{"compound": "ordered Sn0.5Ge0.5S2", "space_group": "P2/m, monoclinic", "method": "LDA", "computed band gap [eV]": 0.7}